Q: What does r2SCAN+U give for Ba2InWO6 (I4/mmm)?
A: The electron band mass is 2.60 mₑ.

Task: estimate the r2SCAN+rVV10 with HSE06 band edges result for a tin-on-cadmium antisite (Sn(Cd)) in tetragonal beryllium cadmium tin arsenide BeCdSn2As4 (I-4) (at the defect's most favorable μ limit) (remark: further charges may be stable).
Answer: formation energy at the VBM for charge state +2 -0.34 eV, formation energy at the VBM for charge state +1 0.48 eV and formation energy at the VBM for charge state 0 1.31 eV

Q: What does r2SCAN give for rhombohedral Ge3Sn4C3 (R3m) (pressure: 2.5 GPa)?
A: The lattice parameter a is 3.291 Å, the unit-cell edge length c is 59.58 Å, the D_calc is 6.495 g/cc, the average nearest-neighbour interatomic distance is 2.185 Å, the minimum distance from Sn to its nearest neighbors is 2.169 Å and the longest Sn bond length in the first coordination shell is 3.291 Å.

Task: estimate the PBEsol result for tetragonal Cu2NiSiS4 (I-42m) (remark: not the ground state).
Answer: lowest Γ-point phonon frequency excluding acoustic modes (imaginary reported as negative) 87.15 1/cm